Simulation summary

We ran DFT-PBEsol on SrH2PbO2BrCl (space group Cm) and found that its unit cell volume is 290.1 Å³ and its number of formula units Z is 2.

We ran DFT-r2SCAN on ScLa2FeO6 (space group R-3) (remark: not the ground state) and found that its unit cell volume (hexagonal axes, 30 atoms) is 381.7 Å³ and its volume per atom is 12.72 Å³.

When In₃AsSe₃ (space group #8) is calculated with HSEsol, the unit cell volume (Z = 2) is 405.4 Å³.

When A15 V3Si (space group Pm-3n) is calculated with DFT-r2SCAN, the unit cell volume is 102.7 Å³ and the number of formula units Z is 2.

We ran DFT-PBEsol on CaBeNH (space group P3m1) and found that its unit cell volume is 40.18 Å³, its number of formula units Z is 1 and its volume per atom is 10.05 Å³.

When Fe₁₂SiB₅ (space group #97) is calculated with DFT-r2SCAN, the unit cell volume (36 atoms) is 343.4 Å³.

When TiHf₃C₂S₂ (space group #156) is calculated with DFT-r2SCAN, the unit cell volume is 114.0 Å³ and the number of atoms in the cell is 8.

When GaInPSb (space group #25) is calculated with DFT-r2SCAN, the unit cell volume is 216.9 Å³ and the number of formula units Z is 2.

We ran DFT-HSE06 on Sc2Zn2O5 (space group P-3m1) and found that its unit cell volume (9 atoms) is 111.2 Å³.

When CuRu₂Hf (space group #123) is calculated with PET-OMAD-S (machine-learned potential), the unit cell volume (4 atoms) is 57.19 Å³ and the volume per atom is 14.30 Å³.

When ReMn9Ru3B (space group P63/mmc) is calculated with DFT-PBE, the unit cell volume is 385.3 Å³ and the number of atoms in the cell is 28.

When MgNaP (space group #186) is calculated with DFT-PBEsol, the unit cell volume is 147.7 Å³ and the number of atoms in the cell is 6.

When Fe₈CoZn₃O₁₆ (space group #160) is calculated with r2SCAN+U, the unit cell volume (hexagonal axes) is 901.3 Å³, the number of formula units Z is 3 and the volume per atom is 10.73 Å³.

When Cu₂Pt (space group #12) is calculated with DFT-HSE06, the unit cell volume (12 atoms) is 157.4 Å³ and the volume per atom is 13.12 Å³.

We ran PBE+U on CrCsOF₃ (space group #55) and found that its unit cell volume (24 atoms) is 430.1 Å³.

When hcp Cd is calculated with DFT-r2SCAN, the unit cell volume (2 atoms) is 43.79 Å³.

We ran DFT-r2SCAN on Pd₂Ca₃P₄ (space group #12) and found that its unit cell volume is 348.3 Å³ and its number of atoms in the cell is 18.

When CdSn2Se2Te (space group Imm2) is calculated with MACE-MPA-0 (machine-learned potential), the unit cell volume is 337.2 Å³ and the number of formula units Z is 2.

When Pd₁₀TiZr₅ (space group #107) is calculated with DFT-PBEsol, the unit cell volume is 537.2 Å³ and the number of atoms in the cell is 32.

When PbSi₆C (space group #156) is calculated with DFT-HSE06, the unit cell volume is 151.3 Å³ and the number of atoms in the cell is 8.

When MoWNb₂ (space group #12) is calculated with DFT-HSE06, the unit cell volume is 132.2 Å³ and the number of formula units Z is 2.

When Ag2C3S3 (space group P-1) is calculated with DFT-PBEsol, the unit cell volume is 273.4 Å³, the number of atoms in the cell is 16 and the volume per atom is 17.09 Å³.

We ran DFT-r2SCAN on LaAsTe (space group #62) and found that its unit cell volume (12 atoms) is 347.0 Å³.

When In₂MgSr (space group #225) is calculated with optPBE-vdW, the unit cell volume is 454.8 Å³, the number of formula units Z is 4 and the volume per atom is 28.43 Å³.

We ran DFT-PBEsol on ZnNiHfMg (space group #216) and found that its unit cell volume (16 atoms) is 247.8 Å³.

When TiFe₂Si (space group #225) is calculated with DFT-r2SCAN, the unit cell volume is 179.8 Å³ and the number of formula units Z is 4.

We ran r2SCAN+rVV10 on ZnCu₂SiS₄ (space group #31) and found that its unit cell volume (16 atoms) is 283.4 Å³ and its volume per atom is 17.71 Å³.

We ran MEAM (force field) on Ni₄Pd₃ (space group #160) and found that its unit cell volume (hexagonal axes, 21 atoms) is 269.8 Å³.

When InSr₇ (space group #62) is calculated with DFT-r2SCAN, the unit cell volume (Z = 4) is 1649 Å³.

When Ni₂SrP₄ (space group #70) is calculated with DFT-PBE, the unit cell volume is 954.2 Å³, the number of atoms in the cell is 56 and the volume per atom is 17.04 Å³.

We ran DFT-PBEsol on PdCoIr₂Si₂ (space group #156) and found that its unit cell volume (Z = 2) is 155.4 Å³ and its volume per atom is 12.95 Å³.

We ran DFT-r2SCAN on Pt₁₂HfMg₃ (space group #123) and found that its unit cell volume is 246.1 Å³, its number of atoms in the cell is 16 and its volume per atom is 15.38 Å³.